Calculated properties

- SnNiTeO6 [P-31c], temp. 300 K: r2SCAN+U 50% quantile of the κL-weighted phonon frequency distribution 80 1/cm, 90% quantile of the κL-weighted phonon frequency distribution 179 1/cm
- MgSnAs2O8 [C2/m], temp. 600 K: DFT-r2SCAN 50% quantile of the κL-weighted phonon frequency distribution 74 1/cm, 90% quantile of the κL-weighted phonon frequency distribution 228 1/cm
- MgMnF4 [P21/c], at 300 K: r2SCAN+U 50% quantile of the κL-weighted phonon frequency distribution 82 1/cm, 90% quantile of the κL-weighted phonon frequency distribution 244 1/cm
- Cu2MgIn2S5 [Cm], at 300 K: DFT-r2SCAN 50% quantile of the κL-weighted phonon frequency distribution 33 1/cm, 90% quantile of the κL-weighted phonon frequency distribution 61 1/cm
- Zn2Ba3P4 [C2/m], temp. 300 K: r2SCAN+rVV10 50% quantile of the κL-weighted phonon frequency distribution 42 1/cm, 90% quantile of the κL-weighted phonon frequency distribution 100 1/cm
- AlGaSrSe4 [P4/nbm], temp. 300 K: r2SCAN+rVV10 50% quantile of the κL-weighted phonon frequency distribution 44 1/cm, 90% quantile of the κL-weighted phonon frequency distribution 129 1/cm
- AlGaCa2O5 [Ima2], temp. 300 K: DFT-r2SCAN 50% quantile of the κL-weighted phonon frequency distribution 73 1/cm, 90% quantile of the κL-weighted phonon frequency distribution 336 1/cm
- Mn3OF5 [C2/m], temp. 600 K: r2SCAN+U 50% quantile of the κL-weighted phonon frequency distribution 70 1/cm, 90% quantile of the κL-weighted phonon frequency distribution 195 1/cm
- MoInZnF6 [P312], temp. 300 K: r2SCAN+U 50% quantile of the κL-weighted phonon frequency distribution 57 1/cm, 90% quantile of the κL-weighted phonon frequency distribution 201 1/cm
- Ca2LaInSe4 [P2/m], at 600 K: r2SCAN+rVV10 (remark: These force constants put the top of the spectrum at 230 cm⁻¹, where frozen waves give 243, so the fit is doubtful) 50% quantile of the κL-weighted phonon frequency distribution 42 1/cm, 90% quantile of the κL-weighted phonon frequency distribution 110 1/cm
- Cr [Pm-3n], temp. 600 K: DFT-r2SCAN 50% quantile of the κL-weighted phonon frequency distribution 174 1/cm, 90% quantile of the κL-weighted phonon frequency distribution 270 1/cm
- Ta2ZnO6 [Pbcn], temp. 300 K: DFT-r2SCAN 50% quantile of the κL-weighted phonon frequency distribution 55 1/cm, 90% quantile of the κL-weighted phonon frequency distribution 231 1/cm
- AlLiSe2 [Pna21], temp. 300 K: DFT-r2SCAN 50% quantile of the κL-weighted phonon frequency distribution 38 1/cm, 90% quantile of the κL-weighted phonon frequency distribution 96 1/cm
- Sr2(O2)F2 [C2/m], at 300 K: DFT-r2SCAN 50% quantile of the κL-weighted phonon frequency distribution 68 1/cm, 90% quantile of the κL-weighted phonon frequency distribution 155 1/cm
- SiS2 [P21/c], temp. 600 K: r2SCAN+rVV10 50% quantile of the κL-weighted phonon frequency distribution 58 1/cm, 90% quantile of the κL-weighted phonon frequency distribution 241 1/cm
- La2CaF8 [C2/m], temp. 300 K: DFT-r2SCAN 50% quantile of the κL-weighted phonon frequency distribution 56 1/cm, 90% quantile of the κL-weighted phonon frequency distribution 186 1/cm